scheelite-type rubidium perrhenate
functional: r2SCAN
unit cell volume (24 atoms): 450.7 Å³
volume per atom: 18.78 Å³

Fe2CoPd8 (C2/m)
functional: PBEsol
unit cell volume (22 atoms): 303.0 Å³

Al4PAs2Sb (P3m1)
functional: r2SCAN
unit cell volume (8 atoms): 190.4 Å³

ScZr3O (Pm-3m)
functional: LDA
unit cell volume: 87.73 Å³
number of atoms in the cell: 5